First-principles data

* trigonal AuIn2Bi in P-3m1: r2SCAN+rVV10 cell volume (32 atoms) 836.5 Å³, volume per atom 26.14 Å³
* hexagonal V2FePt6 in P-62m: SevenNet-0 (machine-learned potential) (remark: not the ground state) unit cell volume 131.4 Å³, number of formula units Z 1
* triclinic MgMo(OH)6 in P1: r2SCAN+U+rVV10 unit cell volume 108.9 Å³, number of atoms in the cell 14, volume per atom 7.780 Å³
* monoclinic KTlGe2H6 in Pm: DFT (r2SCAN) unit cell volume 171.1 Å³, number of atoms in the cell 10